Computed values

## a-B0.9Ga0.1O1.5 in contact with GaN
dielectric-dependent PBE0 results
remark: a learned potential made the glass
theoretical insulator band gap: 9.457 eV